Computed values

1. C10CaThY6 (Pm, No. 6): DFT (r2SCAN) cell volume per atom 16.5 Å³/atom